crystal  symmetry  theory  result
BiBr6HRb2  Cm  r2SCAN+rVV10  centroid of the occupied H 1s PDOS (E_VBM = 0) -5.51 eV; Br 4p orbital occupancy per atom 5.5; centroid of the occupied Br 4p PDOS (E_VBM = 0) -1.49 eV
BaMnPb2Se4  Cmcm  r2SCAN+rVV10  centroid of the occupied Mn 3d PDOS (E_VBM = 0) -3.30 eV; Se 4p orbital occupancy per atom 4.9; centroid of the occupied Se 4p PDOS (E_VBM = 0) -2.54 eV